trigonal Ba3ScMn2O9 (P-3m1) was studied in r2SCAN, where its volume equals 13 Å³ per atom.
Within r2SCAN, cubic Ti3BiH (Pm-3m) is found to have a Ti spin moment magnitude (with SOC) of 0.36 μB.